Computed values

Task: estimate the r2SCAN+rVV10 result for ThNAt (P4/nmm, No. 129).
Answer: electron density of states mass 1.3 m_e, effective density of conduction states at 300 K 3.5e+19 per cm³, distance to the next conduction band 0.37 eV, hole mass 0.75 m_e, hole density of states mass 1.5 m_e and effective density of valence states at 300 K 4.5e+19 per cm³

Q: What does r2SCAN+U give for vanadium oxydifluoride (VOF2) (P1, No. 1)?
A: The gap slope with pressure is -50.1 meV/GPa, the calculated gap slope with log volume is 1.19 eV, the calculated least direct gap slope with log volume is 0.94 eV, the log moment slope with log volume is 0.03 and the hydrostatic bulk modulus is 23.8 GPa.

Q: What does r2SCAN+U give for stibivanite (VSb2O5) (C2/c, No. 15)?
A: The mean Bader basin volume (V) is 7.9 Å³, the mean Bader basin volume (Sb) is 20.5 Å³ and the mean Bader basin volume (O) is 14.4 Å³.

Q: What does r2SCAN+rVV10 give for BaAg2Te2 (Pnma, No. 62)?
A: The nearest neighbours (Ag–Te) is 2.79 Å and the nearest neighbours (Ba–Te) is 3.46 Å.

Q: What does r2SCAN give for NbVCrFe (F-43m, No. 216)?
A: The Curie temperature is 1290 K, the mean field temperature is 1860 K, the Curie Weiss temperature is -1960 K and the magnon bandwidth is 816 meV.

Q: What does r2SCAN give for AcBiCd2O6 (R3, No. 146)?
A: The electron effective mass is 0.30 electron masses.

Q: What does HSE06 give for CsHgRuBr6 (C2, No. 5)?
A: The sizes of the largest moments within atomic spheres (Ru) is 0.79 μB.

Q: What does r2SCAN give for perovskite strontium hafnium sulfide (evaluated at temperature T = 600 K)?
A: The frequency below which heat is carried (50%) is 44 cm-1 and the frequency below which heat is carried (90%) is 120 cm-1.

Q: What does r2SCAN+rVV10 give for Fr3Am2Cl8 (P-1, No. 2)?
A: The sizes of spin moments (with spin-orbit coupling, Am) is 5.96 μB and the net spin moment (with spin-orbit coupling) is 12.70 μB per formula unit.

Task: estimate the r2SCAN with HSE06 band edges result for a sulfur vacancy (V_S) in magnesium sulfide (MgS) (R3m, No. 160) (3a site (0, 0, 0.31), most favorable growth conditions for the defect).
Answer: formation energy with Fermi level in mid gap 1.18 eV

Q: What does r2SCAN give for Al2SbAs (I-42d, No. 122)?
A: The rms displacement along one axis (Al, 0 K) is 5.3 pm, the rms displacement along one axis (Al, 300 K) is 9.6 pm, the rms displacement along one axis (As, 0 K) is 4.2 pm, the rms displacement along one axis (As, 300 K) is 8.9 pm, the rms displacement along one axis (Sb, 0 K) is 3.8 pm and the rms displacement along one axis (Sb, 300 K) is 9.1 pm.

Task: estimate the r2SCAN result for AgMgPO4 (P-1, No. 2).
Answer: elastic constant (C44) 40.1 GPa, elastic constant (C55) 34.4 GPa, elastic constant (C66) 27.7 GPa, elastic constant (C14) 10.0 GPa, elastic constant (C15) -9.2 GPa and elastic constant (C16) 20.6 GPa

Q: What does r2SCAN+rVV10 with HSE06 band edges give for a tin substitutional on indium (Sn_In) in InAl4Sb5 (Imm2, No. 44)?
A: The zero phonon line (hole capture at charge 0) is 1.14 eV, the relaxation energy (hole capture at charge 0) is 0.12 eV, the mean phonon energy (hole capture at charge 0) is 22 meV, the lower bound on the Huang Rhys factor (hole capture at charge 0) is 5.5, the classical barrier to nonradiative capture (hole capture at charge 0) is 2.06 eV and the emission peak if radiative (hole capture at charge 0) is 1.01 eV.

Q: What does vdW-DF3-opt1 give for Sc5RhAg4 (P4/mmm) (remark: doubtful: it includes the strain energy of another functional's geometry)?
A: The formation energy is -0.46 eV per atom.

Q: What does r2SCAN give for Ga5As3Se3 (Cm, No. 8)?
A: The bulk modulus is 52 GPa.

Task: estimate the r2SCAN result for SrMgGe2O6 (C2/c).
Answer: elastic constant (C44) 61.3 GPa, elastic constant (C55) 54.5 GPa, elastic constant (C66) 66.0 GPa, elastic constant (C15) 10.7 GPa, elastic constant (C25) 3.6 GPa and elastic constant (C35) 4.3 GPa

Q: What does PBE0 give for CoGa3 (P4_2/mnm, No. 136)?
A: The lattice constant a is 6.184 Å and the lattice constant c is 6.360 Å.
As measured, it has a = 6.26, c = 6.48 Å (CoGa3 type, tP16).

Q: What does r2SCAN give for Cu6GeNbS8 (P6_3mc, No. 186)?
A: The shear modulus is 24.6 GPa, the Young's modulus is 65.5 GPa, the Poisson ratio is 0.33, the density is 4.41 g/cm³, the hydrostatic bulk modulus is 65.2 GPa and the universal anisotropy index is 0.17.

Q: What does PET-OMat-S (machine-learned potential) give for Sc8In (I4/mmm, No. 139)?
A: The shear modulus (Hill average) is 23.86 GPa, the Young's modulus (Hill average) is 62.48 GPa, the elastic constant C11 is 93.11 GPa, the elastic constant C12 is 24.94 GPa, the elastic constant C13 is 45.83 GPa and the elastic constant C33 is 71.34 GPa.

Q: What does r2SCAN give for Na4InSbO6 (C2, No. 5)?
A: The bulk modulus is 90 GPa.

Q: What does r2SCAN + spin-orbit coupling give for electrons in BaCaTe2 (R-3m)?
A: The Seebeck coefficient at 600 K (doping 1e+18 per cm³) is -579 μV/K, the Seebeck coefficient at 600 K (doping 1e+19 per cm³) is -382 μV/K, the Seebeck coefficient at 600 K (doping 1e+20 per cm³) is -193 μV/K and the Seebeck coefficient at 600 K (doping 1e+21 per cm³) is -60 μV/K.

Task: estimate the r2SCAN+U result for BiMnO4 (I4_1/a, No. 88).
Answer: electron density of states mass 7.6 m_e, effective density of conduction states at 300 K 5.2e+20 per cm³, distance to the next conduction band of its spin 0.02 eV, hole mass 2.0 m_e, hole density of states mass 1.9 m_e and effective density of valence states at 300 K 6.4e+19 per cm³

Task: estimate the r2SCAN result for Sr6Mg2In (Fmmm).
Answer: states at the Fermi level per eV per atom of its element (Sr 4d) 0.86, states at the Fermi level per eV per atom of its element (In 5s) 0.028 and states at the Fermi level per eV per atom of its element (In 5p) 0.77

Task: estimate the HSE06 result for FrCoF4 (P-1, No. 2).
Answer: sizes of the largest moments within atomic spheres (Co) 3.11 μB and sizes of the largest moments within atomic spheres (F) 0.20 μB

Task: estimate the full matrix elements in PBEsol, on HSE06's bands result for ZnAl2SnAs4 (I-42m, No. 121).
Answer: electron mobility from full matrix elements 1700 cm²/(V s)

Task: estimate the r2SCAN result for SrPt2Au4 (I4/mmm, No. 139).
Answer: unscreened plasma energy of free electrons 4.26 eV, least unscreened plasma energy over polarisations 3.14 eV, plasmonic quality −ε1/ε2 at 633 nm 0.23, sunlight absorbed by an opaque piece 41 %, daylight through a 10 nm film 30 % and width of hyperbolic range 0.00 eV

Q: What does r2SCAN+rVV10 with HSE06 band edges give for the CaO (100)/Ge (111) interface?
A: The valence offset (film less substrate) is -3.51 eV and the conduction offset (film less substrate) is 1.13 eV.

Q: What does HSE06 give for F on O's site in aragonite CaCO3 (Pnma) (site 4c at 0.1 0.25 0.58) (remark: further charges may be stable)?
A: The transition level above valence band (+1/-1) is 3.32 eV and the transition level below conduction band (+1/-1) is 2.90 eV.

Task: estimate the r2SCAN result for Cs2ZrGe3O9 (P63/m).
Answer: calculated band gap 4.53 eV

Task: estimate the r2SCAN result for Bi3ScO6 (R-3).
Answer: mean longitudinal polar phonon 55 meV

Task: estimate the r2SCAN with HSE06 band edges result for YIn3 on top of ZnO (0001) (remark: this method failed its lab check).
Answer: electron barrier -0.66 eV and hole barrier 3.16 eV

Task: estimate the r2SCAN, with independent particles result for Ba3Cu4As4 (Immm, No. 71).
Answer: film's extinction coefficient k at 365 nm 2.31 and film's refractive index n at 365 nm 2.77